Simulation summary

Hf3TaRu2 (space group P4/mmm), neutral Hf vacancy (8-fold site), 24-atom cell, from the pure elements by vdW-DF2 (remark: doubtful: it includes the strain energy of another functional's geometry) → E_f 2.72 eV
In₂Ca₄N (space group I4₁/amd), neutral vacant In site, In-rich by r²SCAN → E_f 2.21 eV
In₃As₂Sb (space group P6₃mc), neutral vacant Sb site, 36-atom cell, from the pure elements by PET-OMat-S (machine-learned potential) → E_f 1.55 eV
Al₃PO₇ (space group R3m), neutral vacant O site (4-fold site), 33-atom cell, from the pure elements by r²SCAN (remark: doubtful: two programs disagree under PBEsol) → E_f 5.79 eV
Sr2CaCu2 (space group P4/mbm), neutral Sr-on-Ca antisite, 30-atom cell, from the pure elements by HSE06 (remark: doubtful: it includes the strain energy of another functional's geometry) → E_f 0.18 eV
Y2Ir3PdGa4 (space group P-4m2), neutral Pd-on-Ir antisite (4-fold site), 30-atom cell, from the pure elements by r2SCAN+SOC → E_f -0.21 eV
ScAsTe (space group P4/nmm), neutral native Sc interstitial, 24-atom cell, from the pure elements by PBEsol (remark: doubtful) → E_f 0.30 eV
Sr₃As₂ (space group Pnma), neutral vacant Sr site, site 4c at 0.37 0.25 0.94, Sr-rich by r2SCAN+rVV10 → E_f 3.80 eV
ordered In₀.₂₅Al₀.₇₅N (space group Cm), neutral vacant N site, site 2a at 0.42 0 0.73, N-rich by r²SCAN → E_f 3.10 eV
InZr₄Te₈ (space group R3̄m), neutral vacant Te site (3-fold site), 26-atom cell, from the pure elements by PET-OMAD-S (machine-learned potential) → E_f 2.77 eV
ilmenite TiNiO₃ (space group R3̄), neutral vacant O site, O-rich by r²SCAN → E_f 5.32 eV
Er2RhSi3 (space group Fmmm), neutral Er vacancy, Er-rich by r2SCAN+rVV10 → E_f 4.97 eV
Fe₃RuSr₄O₁₂ (space group P4/mmm), neutral interstitial B atom, 40-atom cell, from the pure elements by r²SCAN (remark: doubtful) → E_f 0.61 eV
Y₆As₅S (space group C2/m), neutral native S interstitial, 36-atom cell, from the pure elements by HSE06 (remark: doubtful: it includes the strain energy of another functional's geometry) → E_f 1.67 eV
WMoSi4C6 (space group P3m1), neutral C vacancy (site 2 of 6), 48-atom cell, from the pure elements by HSE06 (remark: doubtful: it includes the strain energy of another functional's geometry) → E_f 2.07 eV
Ca3Mg2Au3 (space group P63/mcm), neutral Au vacancy, 32-atom cell, from the pure elements by AM05 (remark: doubtful: it includes the strain energy of another functional's geometry) → E_f 1.72 eV
TlRb₄F₅ (space group I4), neutral vacant Tl site, 40-atom cell, from the pure elements by r2SCAN+rVV10 → E_f 2.27 eV
AlGaSe₃, neutral Al-on-Ga antisite defect in a sheet, 30-atom cell, from the pure elements by PBEsol → E_f -0.60 eV
Sr2HfSnO6 (space group P21/c), neutral O vacancy (site 2 of 3), 40-atom cell, from the pure elements by LDA (remark: doubtful: it includes the strain energy of another functional's geometry) → E_f 5.19 eV
HfZrTi3N5 (space group I4mm), neutral Ti vacancy (site 1 of 3), 50-atom cell, from the pure elements by r2SCAN+SOC (remark: doubtful: it includes the strain energy of another functional's geometry) → E_f 2.04 eV
FeCo6Al5 (space group Cmmm), neutral Al vacancy, site 4i at 0 0.33 0, Al-rich by r²SCAN (remark: ends as Co on Al's site beside a vacancy of Co) → E_f 2.68 eV
Ti3Ru2Sn3 (space group P-62m), neutral Ru-on-Ti antisite, 24-atom cell, from the pure elements by r2SCAN+SOC → E_f 1.81 eV
NbHf₂SiC₄ (space group Pmc2₁), neutral vacant Si site, 32-atom cell, from the pure elements by PBEsol → E_f 4.26 eV
VTa₂TiSi₈ (space group C2), neutral interstitial H atom, 36-atom cell, from the pure elements by PET-OMAD-S (machine-learned potential) → E_f 1.10 eV
ordered GeS₀.₁₂₅Se₀.₃₇₅Te₀.₅ (space group Pm), neutral Te-on-Se antisite defect (site 2 of 3), 32-atom cell, from the pure elements by MACE-MPA-0 (machine-learned potential) (remark: doubtful: it includes the strain energy of another functional's geometry) → E_f 0.29 eV
Al₅GaN₃As₃ (space group P1), neutral vacant Al site (next to 5 As), 24-atom cell, from the pure elements by r²SCAN → E_f 0.52 eV
BiSeBr, neutral Bi-on-Br antisite defect in a sheet, 36-atom cell, from the pure elements by HSE06 → E_f 2.83 eV
HoCrO4 (space group I4122), neutral O vacancy, O-rich by r2SCAN+U → E_f 3.96 eV
Ti6NiAl2 (space group P-62m), neutral Ti vacancy (14-fold site), 27-atom cell, from the pure elements by HSE06 (remark: doubtful: it includes the strain energy of another functional's geometry) → E_f 3.05 eV
Ru₂Ti₃ (space group P4/mmm), neutral Ru-on-Ti antisite defect (site 2 of 4), 40-atom cell, Ru-rich by BEEF-vdW (remark: doubtful: it includes the strain energy of another functional's geometry) → E_f -2.06 eV
Cd5HgTe6 (space group P1), neutral Te vacancy (site 1 of 6), 24-atom cell, from the pure elements by r²SCAN → E_f 2.81 eV
RhPdCu6 (space group P4/mmm), neutral Rh-on-Cu antisite (next to 8 Cu, 2 Pd and 2 Rh), 32-atom cell, from the pure elements by PET-OMAD-S (machine-learned potential) → E_f 0.41 eV